First-principles data

When cubic WNiRa$_{2}$O$_{6}$ (Fm-3m) is calculated with r²SCAN+U, the Ni-projected spin moment magnitude from a calculation with spin-orbit coupling is 1.74 Bohr magnetons. When rhombohedral In$_{2}$Cs$_{3}$Cl$_{9}$ (R-3c) is calculated with r²SCAN+rVV10, the root-mean-square displacement of Cs along one axis at 0 K is 0.051 Å, the root-mean-square displacement of In along one axis at 0 K is 0.043 Å and the root-mean-square displacement of Cl along one axis at 0 K is 0.064 Å. We ran PBEsol on WC-type MoP (+2.4% [1-100] uniaxial strain) and found that its density of states within about 0.2 eV of the Fermi energy is 0.412 states/eV per atom, its Fermi-surface average of v$_{F}$ is 5.964 10⁵ m/s, its strain energy is 6.876 meV per atom and its uniaxial stress σ (positive in tension) is 6.629 GPa. We ran r²SCAN+rVV10 with HSE06 band edges on Li$_{i}$ in antifluorite PtK$_{2}$Cl$_{6}$ (reservoirs: phases into which the host would decompose) (remark: further charges may be stable) and found that its defect formation enthalpy with the Fermi energy at midgap is 0.32 eV. We ran r²SCAN+rVV10 on a film of Ir (100) on monoclinic Ga$_{2}$O$_{3}$ (100) and found that its shortest interfacial contact distance is 2.29 Å and its interfacial dipole is 1.00 eV. When trigonal NpPbRbCl$_{6}$ (P-31c) is calculated with r²SCAN+rVV10, the distance to the convex hull is 89 meV per atom, the E$_{coh}$ is 3.91 eV/atom, the mass per unit volume is 3.95 g cm⁻³ and the formation enthalpy with spin-orbit coupling is -1.954 eV/atom. We ran r2SCAN on B_Al, B_Ga or B_In at the In$_{0.5}$Al$_{0.5}$As/In$_{0.5}$Ga$_{0.5}$As(001) interface (impurity sheet density 0.72×10¹⁴ cm⁻²) and found that its energy to transfer the dopant from the In$_{0.5}$Ga$_{0.5}$As interior to the interface is 0.00 eV, its energy to transfer the dopant from the In$_{0.5}$Al$_{0.5}$As interior to the interface is -0.09 eV and its shift of the VBO and CBO (In$_{0.5}$Al$_{0.5}$As − In$_{0.5}$Ga$_{0.5}$As) is 0.00 eV. We ran r²SCAN+SOC on InNpO4(OH)2 (P-1) and found that its r2SCAN-calculated gap including spin-orbit effects is 1.17 eV. When orthorhombic BeCdSe$_{2}$ (Pmc2$_{1}$) is calculated with r2SCAN, the Cd phonon band center is 104 1/cm, the Be phonon band center is 423 1/cm and the Se phonon band center is 155 1/cm. We ran r²SCAN shifted to the HSE06 gap on orthorhombic KGdCO$_{3}$F$_{2}$ (Fddd) and found that its long-wavelength refractive index is 1.59, its high-frequency dielectric constant is 2.52, its real part of the complex refractive index at 589 nm is 1.60, its long-wavelength birefringence is 0.083, its 589 nm birefringence is 0.087 and its constringence is 84. We ran r²SCAN+rVV10 with HSE06 band edges on Fd-3m HfW2(110) on Pnma La2TiO5(001) (remark: this method failed a lab check: a barrier's change between two metals on one substrate) and found that its electron Schottky barrier is 0.870 eV and its hole Schottky barrier is 4.23 eV. When triclinic SrCoP$_{2}$O$_{8}$ (P-1) is calculated with r²SCAN+U, the average volume of strontium atoms by Bader partitioning is 17.2 Å³, the average volume of cobalt atoms by Bader partitioning is 8.2 Å³, the average volume of phosphorus atoms by Bader partitioning is 2.9 Å³ and the average volume of oxygen atoms by Bader partitioning is 15.9 Å³. We ran PBEsol on trigonal Y$_{3}$Sb$_{2}$S (P-3m1) and found that its lowest ω$_{opt}$(Γ) (< 0 if imaginary) is 88.80 1/cm, its phonon-limited in-plane resistivity ρ$_{ab}$ at 300 K is 31.35 μΩ cm, its c-axis resistivity due to electron-phonon scattering at 300 K is 56.69 μΩ cm, its electron-phonon coupling parameter is 0.314 and its electronic MFP λ$_{e}$ (T = 300 K) is 7.756 nm. We ran a hydrogen-like model (on r²SCAN+rVV10's band mass) on interstitial Zn in RbNa2Bi (Pmmn) (remark: a hydrogen-like estimate) and found that its trap depth of the deepest defect level, relative to the nearest band edge is 0.04 eV. We ran HSE06 on a Va$_{Ge}$-Sb$_{Ge}$ pair in argutite (GeO$_{2}$) (remark: v_Ge can rearrange into a lower defect) and found that its association energy for Fermi energy at mid-gap (positive = bound) is 1.72 eV. We ran optB88-vdW on tetragonal AgNi$_{3}$Al$_{4}$ (P-4m2) and found that its density of states within about 0.2 eV of the Fermi energy is 0.341 states/eV per atom.